Calculated properties

crystal, symmetry, case, functional, median heat-carrier MFP [nm], median heat-carrier speed [km/s], median lifetime of heat-carrying phonons [ps]
rhombohedral Na₄TlIn₃O₈, R3̄m, absolute temperature 300 K, DFT (r2SCAN), 41, 2.9, 13
Th3P4, I-43d, at 600 K, DFT (r2SCAN), 17, 2.2, 8.7
RbErO2, R-3m, at 300 K, DFT (r2SCAN), 20, 2.4, 9.2
cubic Sr₆TaO₈, Fm3̄m, absolute temperature 300 K, DFT (r2SCAN), 17, 2.9, 6.3
rhombohedral Cs₃Ac₃ThSe₈, R3̄m, absolute temperature 600 K, r2SCAN+rVV10, 11, 1.6, 6.4
tetragonal YAgOTe, P4/nmm, absolute temperature 300 K, DFT (r2SCAN), 2.6, 2.2, 1.1
cubic ordered Mg₀.₂₅Cd₀.₇₅Se, P4̄3m, absolute temperature 300 K, r2SCAN+rVV10, 100, 1.8, 62
trigonal Ca₂Ga₂Se₂S₃, P3̄m1, absolute temperature 600 K, r2SCAN+rVV10, 25, 2.4, 9.4
MgB12C2, Imma, at 300 K, DFT (r2SCAN), 110, 7.9, 16
tetragonal BaCdSbF, P4/nmm, absolute temperature 300 K, r2SCAN+rVV10, 32, 1.8, 16
monoclinic Na₂CuF₄, P2₁/c, absolute temperature 300 K, DFT (r2SCAN), 6.4, 2.5, 2.3
rhombohedral HgGa₄Sb₄Te, R3m, absolute temperature 600 K, r2SCAN+rVV10, 9.6, 1.7, 5.7
Mg6MnVO8, P4/mmm, at 300 K, r2SCAN+U, 130, 5.3, 24
monoclinic Sm₂MnTiO₆, P2₁/c, absolute temperature 600 K, r2SCAN+U, 20, 3.0, 5.5
Sr2FePtO6, P21/c, at 600 K, r2SCAN+U, 6.3, 2.7, 2.1
monoclinic Ca₅SnSe₆, C2/m, absolute temperature 300 K, r2SCAN+rVV10, 46, 2.3, 16
monoclinic Mn₃OF₅, C2/m, absolute temperature 300 K, r2SCAN+U, 16, 2.8, 4.4
Mn3SnO8, P63mc, at 300 K, r2SCAN+U, 160, 3.5, 45
tetragonal ordered CaTe₀.₂Se₀.₈, I4/m, absolute temperature 300 K, r2SCAN+rVV10, 35, 2.4, 14
triclinic Li₂NiW₂O₈, P1̄, absolute temperature 300 K, r2SCAN+U, 30, 2.8, 9.7
orthorhombic BaRh₂Ge₄S₆, Pbca, absolute temperature 300 K, DFT (r2SCAN), 49, 2.6, 20
rhombohedral In₃TeSe₃, R3̄, absolute temperature 300 K, r2SCAN+rVV10, 44, 1.6, 22
cubic ordered Ga₀.₂₅Al₀.₇₅As, P4̄3m, absolute temperature 300 K, DFT (r2SCAN), 300, 2.8, 100
orthorhombic BaAl₄O₇, Pnma, absolute temperature 600 K, DFT (r2SCAN), 0.99, 1.9, 0.54